At the PBE level, Ga substituting for Si in Mg2SiO4 (Fd-3m) (25% Ga) shows a cell spin magnetic moment of 0.999 Bohr magnetons and a largest local magnetic moment (spin contribution) of 0.093 Bohr magnetons.